Calculated properties

With r2SCAN, we obtain for orthorhombic Na2ZnH2O (Cmc2_1) a D_calc of 2.67 g/cm3, a decomposition energy ΔEd (compound minus competing phases) of 72 meV/atom and a cohesive energy Ec of 2.61 eV/atom.
With r2SCAN+U, we obtain for LaCu3Co4O12 (Im-3) a D_calc of 6.87 g/cm3.
With r2SCAN, we obtain for Sr3YGaN4 (P-1) (no spin) a D_calc of 5.03 g/cm3 and a cohesive energy Ec of 4.43 eV/atom.
Calculations on triclinic SrPrEuNbO6 (P-1) with r2SCAN+rVV10 yield a D_calc of 6.45 g/cm3 and a decomposition energy ΔEd (compound minus competing phases) of 26 meV/atom.
Calculations on amorphous SiO2-BaO-GeO2 (17 mol% BaO and 10 mol% GeO2, balance SiO2) with r2SCAN+rVV10 (remark: a learned potential made the glass) yield a material density of 3.12 g/cm3.
With r2SCAN+U+rVV10, we obtain for cubic Cs2CuSbCl6 a D_calc of 3.99 g/cm3 and a decomposition energy ΔEd (compound minus competing phases) of 11 meV/atom.
With r2SCAN+rVV10, we obtain for TlBiTe2 (R-3m) a D_calc of 8.00 g/cm3, a decomposition energy ΔEd (compound minus competing phases) of -34 meV/atom and a cohesive energy Ec of 2.82 eV/atom. Measurements on it find a density of 8.06 g/cm³ (rhombohedral, experimental density).
With r2SCAN+rVV10, we obtain for amorphous Te78Ge14Ga8 (remark: a learned potential made the glass) a material density of 5.45 g/cm3.